| Formula | Symmetry | System | Theory | μe (AMSET, 300 K, second-best axis) [cm²/(V s)] | Polar optical phonon (POP) fraction of intrinsic electron scattering at 300 K [%] | Polar optical phonon scattering rate of electrons in the pure crystal at 300 K [per ps] | AMSET-calculated mobility at 300 K for an electron concentration of 10¹⁹ cm⁻³ [cm²/(V s)] | σ (AMSET, ne = 10¹⁹ cm⁻³, T = 300 K) [S/cm] | Maximum n-type power factor along the best axis at 300 K (AMSET) [μW/(cm K²)] |
|---|---|---|---|---|---|---|---|---|---|
| LiNdO2 | P21/c | temperature: 300, carriers: electrons, doping: 19 | r2SCAN | 18 | 98 | 65.0 | 19 | 30 | 15.2 |